compound & symmetry & system & theory & maximum distance from Pb to its first-shell neighbors [Å] & dilatation ΔV/V [%] \\
\hline
monoclinic PbRuO$_3$ (lead ruthenium oxide) & P2$_1$/m & at a pressure of 6 GPa & HSE06+D3 & 2.408 & -5.868 \\